{"formula": "CrAu5", "sg": "Amm2", "xc": "r2SCAN meta-GGA", "resistivity × MFP, worst axis [×10⁻¹⁶ Ω m²]": 17.1}
{"formula": "AgTlGeF6", "sg": "P312", "xc": "DD-r2SCANH", "theoretical E_g [eV]": 7.73}
{"formula": "rhombohedral CdSiO3", "sg": "R-3", "xc": "DFT (PBEsol)", "lowest q = 0 optical phonon frequency ν_opt (minus sign if imaginary) [cm⁻¹]": 117.8, "mean clamped-ion dielectric constant": 4.203, "static refractive index n(0) averaged over directions": 2.050, "n_e − n_o": 0.140, "observed": "CdSiO3 (orthorhombic): refractive index = 1.739 (at 589 nm)"}
{"formula": "tetragonal CsRhIrSb2", "sg": "I-4m2", "xc": "r2SCAN+rVV10", "real part of the dielectric function at 633 nm": 10, "imaginary relative permittivity (2nk) at 633 nm": 14}
{"formula": "triclinic NaMn5S8", "sg": "P1", "xc": "r2SCAN meta-GGA", "elastic constant C11 [GPa]": 77.6, "elastic constant C12 [GPa]": 13.6, "elastic constant C13 [GPa]": 24.7, "elastic constant C22 [GPa]": 56.6, "elastic constant C23 [GPa]": 31.0, "elastic constant C33 [GPa]": 88.0}
{"formula": "hexagonal CeNi2Al3", "sg": "P6/mmm", "xc": "r2SCAN meta-GGA", "total magnetic moment per atom [μ_B/atom]": 0.00}
{"formula": "half-Heusler HfIrAs", "sg": "F-43m", "xc": "MS0", "V/N [Å³/atom]": 18.5}
{"formula": "hexagonal TaAu3", "sg": "P63/mmc", "case": "on the lattice of TaRh3", "xc": "DFT (PBEsol)", "phonon-limited basal-plane resistivity at room temperature [μΩ·cm]": 48.33, "c-axis ρ_e-ph at room temperature [μΩ·cm]": 51.45, "λ": 0.547, "mean free path l_e of conduction electrons at room temperature [nm]": 5.859}